At the r2SCAN meta-GGA level, Co3Zr3Ge3H2 in #189 shows a unit cell volume of 141.0 Å³, a number of atoms in the cell of 11 and a volume per atom of 12.82 Å³.

At the GGA-PBE level, LiBaInP2 in P3m1 shows a unit cell volume of 126.0 Å³ and a number of atoms in the cell of 5.

According to r2SCAN meta-GGA, Au2Ti3C2Sb in #160 has a unit cell volume (hexagonal axes) of 359.5 Å³ and a number of formula units Z of 3.

At the r2SCAN meta-GGA level, RhSc2 in #70 shows a unit cell volume (Z = 16) of 960.5 Å³.

At the GGA-PBEsol level, CuNa4P2 in #166 shows a unit cell volume (hexagonal axes) of 496.3 Å³ and a number of atoms in the cell of 21.

At the r2SCAN meta-GGA level, AlGaZn in #38 shows a unit cell volume of 97.80 Å³ and a number of formula units Z of 2.

At the r2SCAN meta-GGA level, Tl-2234 (Tl-2234) shows a unit cell volume (Z = 2) of 629.3 Å³.

At the r2SCAN+rVV10 level, Sc3Se4 in #221 shows a unit cell volume (7 atoms) of 155.9 Å³.

At the PW91 level, MgZnTe2 in Pmn21 shows a unit cell volume of 260.0 Å³ and a number of formula units Z of 2.

According to DFT-LDA, wurtzite gallium(III) arsenide in #186 has a unit cell volume (4 atoms) of 88.76 Å³ and a volume per atom of 22.19 Å³.

According to r2SCAN meta-GGA, MnCaOSe in #62 has a unit cell volume (Z = 4) of 312.5 Å³.

According to r2SCAN meta-GGA, Ti2CrCoRh2Al2 in P-4m2 has a unit cell volume of 109.8 Å³ and a number of atoms in the cell of 8.